We ran PBEsol on Ga4P2AsSb (No. 115) and found that its ΔE_f is -0.26 eV per atom. When Hf3Os3GeSb2 (No. 189) is calculated with r²SCAN, the volume per atom is 17.8 Å^3/atom. We ran HSE06 on a fluorine-for-oxygen substitution (FO) in amorphous Al2MgO4 (site-to-site average) (remark: this method failed its lab check; a learned potential made the glass; only 3 of 6 sites gave a value) and found that its effective correlation energy U for charge state 0 is -0.75 eV. We ran r²SCAN on TlAgSe (No. 62) and found that its mean Bader charge on thallium atoms is 0.50 e, its mean Bader charge on silver atoms is 0.26 e and its mean Bader charge on selenium atoms is -0.76 e. We ran r²SCAN+rVV10 on (H3O)TcO4 (No. 1) and found that its energy above hull (E_hull) is 0.0 meV per atom, its cohesive energy is 4.35 eV per atom and its density is 3.04 g/cm3. When Na2LaBiTe4 (No. 10) is calculated with HSE06, the calculated smallest direct band-gap energy E_g,dir is 2.05 eV, the calculated E_g^SOC is 1.33 eV and the calculated smallest direct gap including spin–orbit coupling (SOC) is 1.40 eV. When K2Cu2ThS4 (No. 12) is calculated with HSE06, the volume per atom is 23.4 Å^3/atom. We ran HSE03 on Ta5Pt3 (No. 65) and found that its volume per atom is 16.7 Å^3/atom. We ran optB88-vdW+U on CrAs2 (P63/mmc) and found that its volume per atom is 17.8 Å^3/atom. When SrAg3Au8 (R3m) is calculated with r²SCAN, the unscreened Drude plasma frequency ħω_p is 4.76 eV, the minimum unscreened plasma energy over polarizations is 4.32 eV, the −ε′/ε″ (633 nm) is 1.0, the fraction of incident sunlight absorbed by an opaque specimen is 34 %, the T_lum (film thickness 10 nm) is 38 % and the hyperbolic spectral bandwidth Δ(ħω) is 0.00 eV. When BaPtSn3 (No. 42) is calculated with rev-vdW-DF2, the mean density of states in a window of roughly ±0.4 eV centred on E_F is 0.376 states/eV per atom. When YSc3 (P-6m2) is calculated with r²SCAN, the Y-4d N(E_F) per eV per Y atom is 0.69 and the Sc-3d N(E_F) per eV per Sc atom is 0.71. When K2Ba3Cu2Sb2S10 (No. 12) is calculated with r²SCAN+SOC (remark: The undoped crystal's own electrons and holes change the coefficient by 10 μV/K or more up to 10¹⁸ per cm³ at 900 K, and the second set's often at heavier doping and lower temperature too. Those values hang on the gap, and on giving electrons and holes the same relaxation time. r2SCAN usually makes a gap too narrow), the σ/τ (undoped, best-conducting axis, 900 K) is 0.0025 ×10¹⁸ per Ω m s, the undoped electrical conductivity normalised by relaxation time τ (second principal axis, 900 K) is 0.00083 ×10¹⁸ per Ω m s and the undoped σ/τ along the least conducting axis at 900 K is 0.00067 ×10¹⁸ per Ω m s. We ran r²SCAN+rVV10 on Y3Zr2Sb3 (P63/mcm) and found that its bulk modulus B_0 is 89 GPa. When Ag2SiSe3 (Cmc21) is calculated with PBEsol (remark: without LO-TO splitting), the highest Γ-point phonon frequency is 438 cm⁻¹. We ran r²SCAN on SrCu2Zn2 (No. 15) and found that its EFG V_zz (Sr) is 3.74 ×10²¹ V/m², its electric field gradient asymmetry η at the strontium nucleus is 0.98, its magnitude of e²qQ/h at the Sr site is 27.6 MHz, its highest pure quadrupole resonance frequency of strontium is 4.22 MHz, its EFG V_zz (Cu) is 4.60 ×10²¹ V/m² and its electric field gradient asymmetry η at the copper nucleus is 0.20.